Simulation summary

According to RPA, on RPBE's structures, a Nb3Te2(001) slab (I4/mmm, tetragonal) (sites: 1) has an adsorption energy of Cl in the RPA of 0.34 eV.